DFT results

r²SCAN+rVV10 run on hexagonal Ba₂CaI₃Br₃ (space group #189) finished: lowest optical phonon frequency at Γ = 58 cm⁻¹, highest Γ-point phonon frequency including LO–TO splitting = 165 cm⁻¹, average frequency of the IR-active modes = 86 cm⁻¹